{"formula": "francium titanium oxide Fr2Ti2O5", "sg": "C2/m, No. 12", "xc": "r2SCAN+U", "Ti–O nearest-neighbor distance [Å]": 1.72, "Fr–O nearest-neighbor distance [Å]": 3.13}
{"formula": "aluminum neptunium oxide Al2Np2O5", "sg": "P4/mmm, No. 123", "xc": "r2SCAN+U", "Al–O nearest-neighbor distance [Å]": 1.88, "Np–O nearest-neighbor distance [Å]": 2.62}
{"formula": "chromium titanium telluride Cr2TiTe4", "sg": "C2/m, No. 12", "xc": "r2SCAN+rVV10", "Cr–Te nearest-neighbor distance [Å]": 2.71, "Ti–Te nearest-neighbor distance [Å]": 2.79}
{"formula": "potassium lithium copper fluoride K3LiCu2F9", "sg": "P-3m1, No. 164", "xc": "r2SCAN meta-GGA", "Cu–F nearest-neighbor distance [Å]": 1.91, "Li–F nearest-neighbor distance [Å]": 2.05, "K–F nearest-neighbor distance [Å]": 2.77}
{"formula": "yttrium indium phosphide Y3InP", "sg": "Pnma, No. 62", "xc": "r2SCAN+rVV10", "Y–P nearest-neighbor distance [Å]": 2.68, "Y–In nearest-neighbor distance [Å]": 3.23}
{"formula": "zirconium iridium nitride Zr4IrN2", "sg": "Cmcm, No. 63", "xc": "r2SCAN meta-GGA", "Zr–N nearest-neighbor distance [Å]": 2.26, "Zr–Ir nearest-neighbor distance [Å]": 2.64}
{"formula": "magnesium tin nitride Mg6Sn2N", "sg": "Fm-3m, No. 225", "xc": "r2SCAN meta-GGA", "Mg–N nearest-neighbor distance [Å]": 2.14, "Mg–Sn nearest-neighbor distance [Å]": 3.12}
{"formula": "cesium copper manganese bromide Cs3Cu2MnBr9", "sg": "P-3m1, No. 164", "xc": "r2SCAN+U+rVV10", "Cu–Br nearest-neighbor distance [Å]": 2.58, "Mn–Br nearest-neighbor distance [Å]": 2.65, "Cs–Br nearest-neighbor distance [Å]": 3.69}
{"formula": "nickel phosphide NiP", "sg": "Pbca, No. 61", "xc": "r2SCAN meta-GGA", "Ni–P nearest-neighbor distance [Å]": 2.23}
{"formula": "AlB2-type B2Nb", "sg": "P6/mmm, No. 191", "xc": "r2SCAN meta-GGA", "shortest B–B distance [Å]": 1.79, "Nb–B nearest-neighbor distance [Å]": 2.44}
{"formula": "Sc2Zr2BiSb", "sg": "I4mm", "xc": "r2SCAN meta-GGA", "Sc–Sb nearest-neighbor distance [Å]": 2.95, "shortest Zr–Zr distance [Å]": 2.97, "Sc–Bi nearest-neighbor distance [Å]": 3.00}
{"formula": "barium copper oxide Ba2Cu3O5", "sg": "Cmmm, No. 65", "xc": "r2SCAN meta-GGA", "Cu–O nearest-neighbor distance [Å]": 1.88, "Ba–O nearest-neighbor distance [Å]": 2.77}
{"formula": "Ni-Zn-Ga compound Ni4ZnGa", "sg": "C2/m, No. 12", "xc": "r2SCAN meta-GGA", "Ni–Ga nearest-neighbor distance [Å]": 2.47, "Ni–Zn nearest-neighbor distance [Å]": 2.49}
{"formula": "Li3Ni(AsO4)(CO3)", "sg": "P21/m", "xc": "r2SCAN+U", "C–O nearest-neighbor distance [Å]": 1.28, "As–O nearest-neighbor distance [Å]": 1.67, "Li–O nearest-neighbor distance [Å]": 1.90, "Ni–O nearest-neighbor distance [Å]": 1.99}
{"formula": "Li2O20P4U3", "sg": "P-1, No. 2", "xc": "r2SCAN meta-GGA", "P–O nearest-neighbor distance [Å]": 1.50, "U–O nearest-neighbor distance [Å]": 1.76, "Li–O nearest-neighbor distance [Å]": 1.89}
{"formula": "Y3TaO7", "sg": "P1", "xc": "r2SCAN meta-GGA", "Ta–O nearest-neighbor distance [Å]": 1.84, "Y–O nearest-neighbor distance [Å]": 2.12}
{"formula": "Na2MgCrF7", "sg": "Imma", "xc": "r2SCAN+U", "Cr–F nearest-neighbor distance [Å]": 1.91, "Mg–F nearest-neighbor distance [Å]": 1.92, "Na–F nearest-neighbor distance [Å]": 2.21}
{"formula": "rock-salt PSc", "sg": "Fm-3m, No. 225", "xc": "r2SCAN meta-GGA", "Sc–P nearest-neighbor distance [Å]": 2.66}
{"formula": "thallium bromide TlBr3", "sg": "C2/m, No. 12", "xc": "r2SCAN+rVV10", "Tl–Br nearest-neighbor distance [Å]": 2.76}
{"formula": "Nb-Cr-Ru compound Nb5Cr4Ru", "sg": "P4/mmm, No. 123", "xc": "r2SCAN meta-GGA", "Nb–Cr nearest-neighbor distance [Å]": 2.66, "Nb–Ru nearest-neighbor distance [Å]": 2.74}
{"formula": "Ni-Cu compound NiCu", "sg": "R-3m, No. 166", "xc": "r2SCAN meta-GGA", "shortest Ni–Ni distance [Å]": 2.44, "shortest Cu–Cu distance [Å]": 2.49}
{"formula": "BaO6SbSrY", "sg": "F-43m, No. 216", "xc": "r2SCAN meta-GGA", "Sb–O nearest-neighbor distance [Å]": 1.98, "Y–O nearest-neighbor distance [Å]": 2.21, "Ba–O nearest-neighbor distance [Å]": 2.96, "Sr–O nearest-neighbor distance [Å]": 2.96}
{"formula": "HgSeTeTl2", "sg": "P21/m, No. 11", "xc": "r2SCAN+rVV10", "Hg–Se nearest-neighbor distance [Å]": 2.64, "Hg–Te nearest-neighbor distance [Å]": 2.83, "Tl–Se nearest-neighbor distance [Å]": 3.06}
{"formula": "Sr2PuRuO6", "sg": "P21/c", "xc": "r2SCAN meta-GGA", "Ru–O nearest-neighbor distance [Å]": 1.97, "Pu–O nearest-neighbor distance [Å]": 2.19, "Sr–O nearest-neighbor distance [Å]": 2.53}